DFT results

According to r2SCAN, the Sc5Pb3/GaSb(001) interface has an areal energy density of the interface of -0.52 J/m^2. At the r2SCAN level, Pd2As on ZnO(0001) shows an areal energy density of the interface of 1.14 J/m^2.